r2SCAN+rVV10 run on AgBi8Cu7O8Se2S6 (Pm) finished: conventional cell volume = 528.6 Å³, number of formula units Z = 1